{"compound": "CeYSe2", "space_group": "R-3m", "method": "r²SCAN+rVV10", "energy above the convex hull [meV per atom]": 0.0, "cohesive energy per atom [eV/atom]": 5.62, "density ρ [g cm⁻³]": 6.36}
{"compound": "CsCeSn2Cl8", "space_group": "No. 2", "method": "r²SCAN+U", "energy above the convex hull [meV per atom]": 64, "density ρ [g cm⁻³]": 3.19}
{"compound": "K3Pu(BO3)2", "space_group": "No. 12", "method": "DFT (r2SCAN)", "energy above the convex hull [meV per atom]": 0.0, "cohesive energy per atom [eV/atom]": 5.51, "density ρ [g cm⁻³]": 4.33, "ΔE_f with SOC [eV/atom]": -2.569}
{"compound": "RbBeInI4", "space_group": "No. 11", "method": "r²SCAN+rVV10", "energy above the convex hull [meV per atom]": 6, "cohesive energy per atom [eV/atom]": 2.81, "density ρ [g cm⁻³]": 4.50, "ΔE_f with SOC [eV/atom]": -0.912}
{"compound": "Bi2Cu9Ti12O36", "space_group": "No. 147", "method": "r²SCAN+U", "energy above the convex hull [meV per atom]": 17, "density ρ [g cm⁻³]": 5.80, "ΔE_f with SOC [eV/atom]": -2.351}
{"compound": "K3Np2PuS6", "space_group": "No. 12", "method": "r²SCAN+rVV10", "energy above the convex hull [meV per atom]": 0.0, "cohesive energy per atom [eV/atom]": 4.86, "density ρ [g cm⁻³]": 5.29, "ΔE_f with SOC [eV/atom]": -1.919}
{"compound": "Sr3Fe2O8", "space_group": "No. 166", "method": "r²SCAN+U", "energy above the convex hull [meV per atom]": 156, "density ρ [g cm⁻³]": 4.71}
{"compound": "K2AgSbS4", "space_group": "No. 34", "method": "r²SCAN+rVV10", "energy above the convex hull [meV per atom]": 2, "cohesive energy per atom [eV/atom]": 3.30, "density ρ [g cm⁻³]": 3.44, "ΔE_f with SOC [eV/atom]": -0.779}